First-principles data

formula; space group; functional; result
SrV2O6; C2/m; MS2; "unit-cell volume (18 atoms) 233.8 Å³; volume per atom 12.99 Å³"
ScCuSn; No. 186; r2SCAN meta-GGA; unit cell volume (6 atoms) 114.5 Å³
La4Co2Zn3; No. 10; r2SCAN meta-GGA; unit-cell volume (9 atoms) 212.0 Å³
CuCrTe2; No. 227; r2SCAN meta-GGA; unit cell volume (64 atoms) 1400 Å³